Computed values

1. C14H15N5S2 (P-1): r2SCAN+rVV10 electron density of states mass 6.2 m_e, effective density of conduction states at 300 K 3.9e+20 per cm³, distance to the next conduction band 0.09 eV, hole mass 26 m_e, hole density of states mass 14 m_e, effective density of valence states at 300 K 1.4e+21 per cm³
2. TiCs2Te2Se (P-1): r2SCAN+rVV10 electron density of states mass 15 m_e, effective density of conduction states at 300 K 1.4e+21 per cm³, distance to the next conduction band 0.58 eV, hole mass 2.9 m_e, hole density of states mass 4.0 m_e, effective density of valence states at 300 K 2e+20 per cm³